First-principles data

At the r²SCAN+rVV10 level, Ca3TeO6 (space group P21/c) shows a V/N of 12.8 Å^3/atom.
At the HSE06 level, Cl as an interstitial at the interface of NiGe(212) on Ge(001) (1.55×10¹⁴ per cm²) (remark: another sort of site lies lower; the contact is strongly strained; an idealized interface; the same calculation in r2SCAN failed its lab check) shows an energy change on moving from the main interface site to an interstitial site in the bulk of germanium of 2.01 eV, an energy at an interstitial site in the interface with respect to the main interfacial site of 0.00 eV and an energy of the interstitial configuration in the interior of the NiGe layer, measured from the primary interface site of 3.10 eV.
According to r²SCAN+rVV10, Ruddlesden–Popper Hf2Ba3S7 (space group I4/mmm, tetragonal) has a valence-band separation Ev1 − Ev2 of 0.03 eV.
According to r2SCAN, GaNb4Ti10 (space group C2/m, monoclinic) has a per-atom electron population of the occupied Ti(3d) states of 2.9, an occupied Ti 3d band centre relative to EF of -1.20 eV, a per-atom electron population of the occupied Nb(4d) states of 4.5, an occupied Nb 4d band centre relative to EF of -1.52 eV, a per-atom electron population of the occupied Ga(4s) states of 1.2 and an occupied Ga 4s band centre relative to EF of -6.75 eV.
At the r²SCAN+U level, Np2Fr2O7 (space group C2/m, monoclinic) shows an unsigned on-site spin magnetic moment (Np, w/ SOC) of 0.80 μB.
According to LDA, Al3As2Sb (space group P3m1, trigonal) has an average electron effective mass of 0.32 m₀.
According to LDA, PbBrI (space group R-3m, rhombohedral) (+2% biaxial strain parallel to (0001), zero out-of-plane strain) has a frequency of the lowest Γ-point optical mode (negative values denote imaginary frequencies) of 15.72 cm⁻¹.
At the LDA level, HgNaBr3 (space group Pm-3m, cubic) shows a DOS within ~0.2 eV of EF of 0.173 states/eV per atom.